BaCaIrZn6 (space group P3m1) / PET-OMat-S (machine-learned potential) / unit cell volume (Z = 1) 185.5 Å³ / volume per atom 20.61 Å³
Li7Mn20O40 (space group Cm) / r2SCAN+U / unit cell volume (134 atoms) 1402 Å³ / volume per atom 10.46 Å³
NiGe (space group F-43m) / MACE-MPA-0 (machine-learned potential) / unit cell volume (Z = 4) 154.6 Å³ / volume per atom 19.33 Å³
CaPtH4 (space group Immm) / AM05 / unit cell volume (12 atoms) 126.0 Å³
KO4I (space group I4_1/a) / MACE-MPA-0 (machine-learned potential) / unit cell volume 455.4 Å³ / number of formula units Z 4
(SF3)(BF4) (space group Pnma) / r2SCAN+rVV10 / unit cell volume 443.2 Å³ / number of formula units Z 4
Ti2SiGe (space group Pmmm) / PET-OMat-S (machine-learned potential) / unit cell volume 61.86 Å³ / number of formula units Z 1
orthorhombic BiNbO4 / MACE-MPA-0 (machine-learned potential) / unit cell volume 353.5 Å³ / number of atoms in the cell 24
La3AlO (space group Pm-3m) / MACE-MPA-0 (machine-learned potential) / unit cell volume 127.0 Å³ / number of formula units Z 1
ScNi5 (space group F-43m) / r2SCAN / unit cell volume (24 atoms) 292.3 Å³
TiCo4Ni4 (space group I4/mmm) / PBEsol / unit cell volume 193.5 Å³ / number of atoms in the cell 18
ordered Cd0.5Mg0.5F2 (space group Cmmm) / PBE+U / unit cell volume 163.3 Å³ / number of atoms in the cell 12
CdZn2SeTe2 (space group Imm2) / PBEsol / unit cell volume (Z = 2) 335.0 Å³
RbLu2F7 (space group C2/m) / r2SCAN+rVV10 / unit cell volume (Z = 2) 256.6 Å³
ZrSe3 (space group P2_1/m) / r2SCAN+rVV10 / unit cell volume 192.6 Å³ / number of formula units Z 2 / volume per atom 24.07 Å³
ZnAt2 (space group P-3m1) / BEEF-vdW / unit cell volume 118.7 Å³ / number of formula units Z 1 / volume per atom 39.56 Å³